Calculated properties

Within r2SCAN, MgCd4O5 (I4/m) is found to have a density of 7.44 g/cm^3, a signed distance to the hull of all other phases (positive above) of 47 meV/atom and a cohesive energy of the solid of 3.56 eV/atom.

Within r2SCAN+rVV10, K2Zn(N3)N (Pbam, no. 55) is found to have a density of 2.57 g/cm^3, a signed distance to the hull of all other phases (positive above) of 100 meV/atom and a cohesive energy of the solid of 3.38 eV/atom.

Within r2SCAN+U, YCo(BO3)2 (P-31c, no. 163) is found to have a density of 4.52 g/cm^3 and a signed distance to the hull of all other phases (positive above) of 55 meV/atom.

amorphous Zr74La26 oxide was studied in r2SCAN+rVV10 (remark: a learned potential made the glass), where its density equals 5.649 g/cm^3, its tensile modulus equals 116.857 GPa, its ⟨CN_cation⟩ equals 6.552, its bond length (mean) equals 2.232 Å and its formation energy E_f equals -3.699 eV/atom.

In experiments on MoAlB (Cmcm), the density is 6.373 g/cm³. MoAlB MAB phase (Cmcm, no. 63) was studied in r2SCAN, where its density equals 6.41 g/cm^3, its signed distance to the hull of all other phases (positive above) equals -44 meV/atom, its cohesive energy of the solid equals 5.62 eV/atom and its DOS at the Fermi level equals 0.22 per eV per atom.

Within r2SCAN, tetragonal double perovskite Sr2CdWO6 is found to have a density of 6.91 g/cm^3, a signed distance to the hull of all other phases (positive above) of 17 meV/atom and a cohesive energy of the solid of 5.57 eV/atom.

Fe0.56B0.2Zr0.15P0.09 amorphous alloy was studied in r2SCAN (remark: a learned potential made the glass), where its density equals 6.829 g/cm^3 and its formation energy E_f equals -0.198 eV/atom.

Within r2SCAN+rVV10, CsCuThTe3 (Cmcm) is found to have a density of 6.23 g/cm^3, a signed distance to the hull of all other phases (positive above) of -41 meV/atom and a cohesive energy of the solid of 4.29 eV/atom.

YRh6As4 (P-6m2) was studied in r2SCAN, where its density equals 9.77 g/cm^3, its signed distance to the hull of all other phases (positive above) equals 6 meV/atom, its cohesive energy of the solid equals 5.14 eV/atom and its DOS at the Fermi level equals 0.49 per eV per atom.

Sc2Se (P4/nmm) was studied in PBEsol, where its density equals 4.372 g/cm^3, its ⟨dNN⟩ equals 2.684 Å, its a-axis length equals 3.765 Å, its cell length c equals 9.052 Å and its average nearest-neighbor distance at the 6-coordinate Se site equals 2.727 Å.

Within a learned potential, amorphous lanthanum silicon aluminum oxynitride (La0.49Si0.39Al0.12O1.013N0.455) is found to have a density of 4.832 g/cm^3, an atomic number density of 68.513 atoms/nm³ and a ⟨CN_cation⟩ of 5.522.

Within r2SCAN+rVV10, Au4MoTe4 (P-3, no. 147) is found to have a density of 9.14 g/cm^3, a signed distance to the hull of all other phases (positive above) of 173 meV/atom, a cohesive energy of the solid of 3.44 eV/atom and a DOS at the Fermi level of 0.05 per eV per atom.